Calculated properties

1. chalcopyrite CuGaS2: GGA-PBE cell volume V 305.3 Å³, number of formula units Z 4
2. orthorhombic NbTaN2 (space group Pmm2, #25): GGA-PBEsol cell volume (4 atoms) 42.61 Å³, volume per atom 10.65 Å³
3. MgZr2Ta (space group Cmmm): PET-MAD-S 1.6 (machine-learned potential) volume of the unit cell (8 atoms) 173.1 Å³, volume per atom 21.64 Å³
4. orthorhombic Sc4AsBi3 (space group Cmmm, #65): PET-MAD-S 1.6 (machine-learned potential) conventional cell volume (16 atoms) 406.9 Å³
5. rhombohedral WVC2 (space group R-3m, #166): r²SCAN+SOC conventional cell volume (hexagonal axes, 12 atoms) 116.2 Å³, volume per atom 9.682 Å³
6. rhombohedral V5Ga2C3 (space group R-3m, #166): r²SCAN unit-cell volume (hexagonal axes, Z = 3) 336.3 Å³, volume per atom 11.21 Å³
7. orthorhombic AuGaSe2 (space group Pna21, #33): r²SCAN unit-cell volume 403.5 Å³, number of formula units Z 4
8. tetragonal PdGe2O6 (space group P42/mnm, #136): HSE volume of the unit cell 173.5 Å³, number of formula units Z 2
9. BaTiO3 (space group Amm2): PET-OMat-S (machine-learned potential) volume of the unit cell (Z = 2) 135.9 Å³, volume per atom 13.59 Å³
10. monoclinic Cu2ZrTe3 (space group P21/m, #11): rVV10 cell volume (Z = 2) 317.4 Å³
11. CaAu2Si2 (space group I4/mmm): OFR2 volume of the unit cell (10 atoms) 185.8 Å³
12. Ti2MoAl3 (space group P2/m): N12 unit cell volume (Z = 1) 92.71 Å³
13. TiTaH3 (space group R3m): r²SCAN cell volume V (hexagonal axes, Z = 3) 127.6 Å³
14. IrNi3Cu2Al4 (space group P3m1): GGA-PBE cell volume V 141.2 Å³, number of formula units Z 1, volume per atom 14.12 Å³
15. orthorhombic BaYAgSe3 (space group Cmcm, #63): r²SCAN volume of the unit cell 653.5 Å³, number of atoms in the cell 24, volume per atom 27.23 Å³
16. monoclinic Zr2Ti2WC5 (space group C2/m, #12): r²SCAN cell volume 225.6 Å³, number of atoms in the cell 20
17. BaGe2 (space group P4332): HSE unit cell volume 334.3 Å³, number of formula units Z 4, volume per atom 27.86 Å³
18. hexagonal ScNb3O6 (space group P6322, #182): r²SCAN unit-cell volume (20 atoms) 237.6 Å³, volume per atom 11.88 Å³
19. trigonal Fe6SnGe2Si3 (space group P3m1, #156): PET-OMat-S (machine-learned potential) unit cell volume 169.3 Å³, number of formula units Z 1, volume per atom 14.11 Å³
20. triclinic K3Co2TaN4 (space group P-1, #2): GGA-PBEsol cell volume 380.0 Å³, number of formula units Z 2
21. orthorhombic PbSi2Ge3 (space group F222, #22): GGA-PBE unit cell volume 606.2 Å³, number of atoms in the cell 24
22. hexagonal La2O3 (space group P-3m1, #164): GGA-PBE cell volume 83.75 Å³, number of atoms in the cell 5, volume per atom 16.75 Å³
23. rhombohedral ZrNbCN (space group R3m, #160): PET-OMat-S (machine-learned potential) unit cell volume (hexagonal axes, 12 atoms) 142.5 Å³, volume per atom 11.87 Å³
24. hexagonal AuPbO2 (space group P63/mmc, #194): MACE-MPA-0 (machine-learned potential) conventional cell volume (8 atoms) 151.4 Å³
25. tetragonal CsCdCl2Br (space group P4/mmm, #123): HSE unit cell volume 156.1 Å³, number of atoms in the cell 5
26. InPd2Sb (space group P-6m2): GGA-PBEsol unit cell volume 79.14 Å³, number of formula units Z 1, volume per atom 19.79 Å³
27. β-NbPt3: HSE volume of the unit cell (16 atoms) 247.2 Å³, volume per atom 15.45 Å³
28. simple cubic Bi: PET-OMAD-S (machine-learned potential) unit cell volume 33.33 Å³, number of atoms in the cell 1
29. hexagonal IrZn2Ge (space group P63/mmc, #194): SevenNet-l3i5 (machine-learned potential) unit cell volume 125.9 Å³, number of formula units Z 2, volume per atom 15.73 Å³
30. monoclinic Ba2Mg2MnF10 (space group C2/m, #12): r²SCAN+U conventional cell volume (Z = 4) 825.6 Å³
31. monoclinic RbTlSb2S4 (space group C2, #5): r²SCAN unit-cell volume 495.3 Å³, number of atoms in the cell 16
32. orthorhombic Cd2SSe (space group Pmn21, #31): PET-OMAD-S (machine-learned potential) cell volume 211.0 Å³, number of atoms in the cell 8, volume per atom 26.38 Å³